When Na2ThSb2 in P-3m1, no. 164 is calculated with PBEsol+D4+SOC, the formation energy is -0.5 eV/atom.
We ran r2SCAN on CaZrRuO6 in P-31c, no. 163 and found that its formation energy is -2.3 eV/atom.
We ran r2SCAN on LaRuIn in C2/m, no. 12 and found that its formation energy is -0.4 eV/atom.
When LaCdPS in R-3m, no. 166 is calculated with PET-MAD-S 1.6 (machine-learned potential), the formation energy is -1.4 eV/atom.